DFT results

Rb2 Se8 U3 in No. 12; r²SCAN+rVV10; nearest neighbours (U–Se) 2.72 Å; nearest neighbours (Rb–Se) 3.37 Å
Ac1 Au1 Ga6 in No. 123; r2SCAN meta-GGA; interband ε2 (3 eV) 22; interband ε2 (5 eV) 5.1
Al1 Cu1 Zr2 in No. 38; r2SCAN meta-GGA; unscreened plasma energy of free electrons 3.73 eV; least unscreened plasma energy over polarisations 2.62 eV; lowest plasmon 15.82 eV; sunlight absorbed by an opaque piece 45 %; daylight through a 10 nm film 32 %; width of hyperbolic range 0.00 eV
Cd2GeSiP4 in I-4, Al on Ge's site; HSE06 hybrid DFT (remark: further charges may be stable); transition level above valence band (+1/-1) 0.08 eV; transition level below conduction band (+1/-1) 2.01 eV
In4AsP3 in I-42m; r²SCAN+rVV10; formation energy -0.35 eV per atom
V3Mo2 in Fmmm; r2SCAN meta-GGA; density of states within about 0.4 eV of the Fermi level 1.043 states/eV per atom; highest zone-centre vibration of the computed cell 294.5 cm⁻¹
As3 Be2 P1 Sn2 in No. 5; GGA-PBEsol; volume 21.3 Å³ per atom
LiBaSF in P4/nmm; r²SCAN+D4; lowest optical phonon at the zone centre (negative if imaginary) 82.99 cm⁻¹; mean electronic relative permittivity 3.603; long-wavelength refractive index (mean over directions) 1.898; birefringence (extraordinary less ordinary index) -0.067
As2 Ge1 Te4 in No. 62; r²SCAN+rVV10; bulk over shear modulus 2.54; longitudinal sound speed 2.61 km/s; transverse sound speed 1.32 km/s; mean sound speed 1.48 km/s; Debye temperature 143 K; minimum lattice thermal conductivity 0.31 W/(m K)
Al1 Ga2 Y4 in No. 166; GGA-PBEsol; lowest optical phonon at the zone centre (negative if imaginary) 81.33 cm⁻¹
Ag2 Mg1 Zn2 in No. 127; r2SCAN meta-GGA; field gradient Vzz (Mg) 0.30 ×10²¹ V/m²; field gradient's asymmetry (Mg) 0.00; quadrupole coupling size (Mg) 1.43 MHz; highest NQR line (Mg) 0.429 MHz; field gradient Vzz (Ag) -4.05 ×10²¹ V/m²; field gradient's asymmetry (Ag) 0.96
Ca1 La1 Ni1 in No. 63; r2SCAN meta-GGA; shear modulus 11.3 GPa; Young's modulus 30.2 GPa; Poisson ratio 0.34; density 4.46 g/cm³; hydrostatic bulk modulus 29.5 GPa; universal anisotropy index 1.4
Ca8 In1 Pd2 in No. 12; r2SCAN meta-GGA (remark: elastically unstable); elastic constant (C46) -0.1 GPa
Hg1 O7 S2 in No. 14; r2SCAN meta-GGA; bulk modulus 22 GPa
As4 Ba1 Sr1 Zr2 in No. 164, 2 + 2 superlattice; r2SCAN meta-GGA (remark: doubtful: differences from other cells or methods may come from unequal k-meshes, smearings or other settings); density of states within about 0.4 eV of the Fermi level 0.164 states/eV per atom
Li3Sc2Ni2Zn3Sb5 in Imm2; HSE06 hybrid DFT; calculated least direct gap 0.54 eV
Mg12AgIn3 in P4/mmm; r2SCAN meta-GGA; states at the Fermi level 0.36 per eV per atom
Cd1 Mg2 Ru1 in No. 44; r²SCAN-L; calculated band gap 0.00 eV
La2 Ni1 O6 Zr1 in No. 14; r²SCAN+U; largest atomic moment 1.71 μB; magnetisation 0.00 T; lead of parallel spins over the best other order -4 meV per magnetic atom
O-phase Ti2NbAl; r2SCAN meta-GGA; states at the Fermi level 0.70 per eV per atom
Ga1 Ir1 Rh1 Sc1 in No. 47; r2SCAN meta-GGA; interband ε2 (0.5 eV) 33; interband ε2 (0.75 eV) 47; interband ε2 (1 eV) 45; interband ε2 (1.25 eV) 33; interband ε2 (1.5 eV) 28; interband ε2 (2 eV) 19
CuCdHgAs2O8 in P1; PBEsol+SOC; largest spin moment on one atom 0.588 μB; largest orbital moment on one atom, in size 0.086 μB
In5AlP4As2 in P3m1; r²SCAN+D3(BJ); formation energy -0.39 eV per atom
TiPt2 in Immm, (015) surface; r2SCAN meta-GGA; surface energy 2.10 J/m²
Ni2 Pd1 Sn4 in No. 12; GGA-PBEsol; elastic Debye temperature 293.8 K
Cl6 Co1 Ir1 K1 in No. 5; r²SCAN+U+rVV10; effective density of valence states at 300 K 2.8e+20 per cm³; distance to the next valence band of its spin 0.01 eV; distance to the valence top of the other spin 0.02 eV
B2 PdAl in No. 221, +0.8% biaxial strain in the (001) plane; HSE06 hybrid DFT; density of states within about 0.2 eV of the Fermi level 0.259 states/eV per atom; mean Fermi velocity 12.73 10⁵ m/s
Ag1 Cu4 Sb1 in No. 216; r2SCAN meta-GGA; states at Fermi level with spin-orbit coupling 0.13 per eV per atom
Ru5 Sc4 Ta1 in No. 123; r2SCAN meta-GGA; unscreened plasma energy of free electrons 5.75 eV; least unscreened plasma energy over polarisations 4.87 eV; lowest plasmon 11.68 eV; sunlight absorbed by an opaque piece 44 %; daylight through a 10 nm film 28 %; width of hyperbolic range 0.00 eV
Fr5InCl6 in C2/m; r²SCAN+rVV10; volume 41.7 Å³ per atom
CuAlTe2 in I-42d, neutral Cu vacancy, Cu-rich; r²SCAN+rVV10; formation energy 0.18 eV
Ga1 Se8 Ta4 in No. 216; r2SCAN meta-GGA; absorption of a small sphere in water (400 to 700 nm) 8.3 μm²/μm³; absorption of a small sphere in water (700 to 1350 nm) 2.8 μm²/μm³